First-principles data

According to r²SCAN, Ti<sub>2</sub>ReOs (Fm-3m) has an electrons per atom (filled shells, Ti 3d) of 2.9, a band centre from the Fermi level (filled shells, Ti 3d) of -2.12 eV, an electrons per atom (filled shells, Re 5d) of 6.1, a band centre from the Fermi level (filled shells, Re 5d) of -2.10 eV, an electrons per atom (filled shells, Os 5d) of 7.0 and a band centre from the Fermi level (filled shells, Os 5d) of -2.69 eV.
According to r²SCAN, Na<sub>2</sub>Ba<sub>3</sub>(CN<sub>2</sub>)<sub>4</sub> (P2<sub>1</sub>/c) has a mean electron mass of 3.60 electron masses.
At the r²SCAN with HSE06 band edges level, hydrogen in an interstitial position in triclinic La<sub>2</sub>W<sub>2</sub>O<sub>9</sub> (in the growth that favours it most) shows a formation energy with Fermi level at valence band top (charge +1) of -2.55 eV, a formation energy with Fermi level at valence band top (charge 0) of 1.10 eV and a formation energy with Fermi level at valence band top (charge -1) of 5.20 eV.
At the HSE06 level, a native magnesium interstitial in Mg<sub>4</sub>ZrN<sub>4</sub> (P-1) (remark: further charges may be stable) shows a transition level above valence band (+2/+1) of 2.02 eV and a transition level below conduction band (+2/+1) of 0.39 eV.
According to HSE06, the hydrogen–vacancy complex (H<sub>i</sub>–V<sub>Ga</sub>) in zinc-blende GaSb has a binding energy (positive if they attract) (Fermi level at the valence band's top) of 1.13 eV, a binding energy (positive if they attract) (Fermi level at mid-gap) of 1.54 eV and a binding energy (positive if they attract) (between neutral defects) of 1.89 eV.
According to HSE06, bromine at the selenium position in AgAuTeSe<sub>3</sub> (P2<sub>1</sub>/m) (site 4f at 0.06 0.01 0.29) (remark: further charges may be stable) has a transition level above valence band (+1/0) of 0.20 eV and a transition level below conduction band (+1/0) of 0.02 eV.
At the r²SCAN+rVV10 with HSE06 band edges level, 1L-WSe<sub>2</sub>/1L-CdI<sub>2</sub> (remark: this method failed a lab check: barrier for holes) shows a hole barrier from the lower sheet into the upper of -1.434 eV.
At the GAM level, ordered InSe<sub>0.5</sub>S<sub>0.5</sub> (R3m) (remark: doubtful: it relaxed to a cell whose proportions differ from the given one's by over 8%) shows an energy of formation of -0.27 eV per atom.
At the HSE06 level, Nd<sub>2</sub>MoO<sub>6</sub> (I4<sub>1</sub>/acd) shows an electronic permittivity of 3.99, a refractive index of 2.00, a birefringence of 0.002, a reflectance below the gap of 0.111 and an electronic polarisability of 15.3 Å³ per formula unit.
At the r²SCAN level, PaMo<sub>2</sub>O<sub>8</sub> (Cm) shows a nearest neighbours (Mo–O) of 1.70 Å and a nearest neighbours (Pa–O) of 2.05 Å.
According to HSE06, BaSrFe4O8 (P-31m) has a sizes of the largest moments within atomic spheres (Fe) of 3.70 μB.
According to HSE06, CaIn<sub>2</sub>Cl<sub>4</sub> (C2/m) (remark: doubtful: it includes the strain energy of another functional's geometry) has an energy of formation of -1.58 eV per atom.
At the r²SCAN level, MgZn<sub>2</sub>In (P4/mmm) shows a permittivity at 633 nm (ε1) of -44 and a permittivity at 633 nm (ε2) of 25.
According to r²SCAN, TiCrSi (Pnma) has an electrons per atom (filled shells, Ti 3d) of 3.0, a band centre from the Fermi level (filled shells, Ti 3d) of -1.81 eV, an electrons per atom (filled shells, Cr 3d) of 5.2, a band centre from the Fermi level (filled shells, Cr 3d) of -2.14 eV, an electrons per atom (filled shells, Si 3p) of 3.1 and a band centre from the Fermi level (filled shells, Si 3p) of -3.38 eV.
At the r²SCAN+rVV10 level, CsAg<sub>2</sub>TiCl<sub>8</sub> (P-1) shows an electron mass (at 3° from [10−1]) of 1.3 m_e and an electron mass (at 9° from the normal to the ac plane) of 11 m_e.
According to r²SCAN, CuGaGeS<sub>4</sub> (I-4) has a bulk over shear modulus of 1.56, a longitudinal sound speed of 4.97 km/s, a transverse sound speed of 2.92 km/s, a mean sound speed of 3.24 km/s, a Debye temperature of 354 K and a minimum lattice thermal conductivity of 0.81 W/(m K).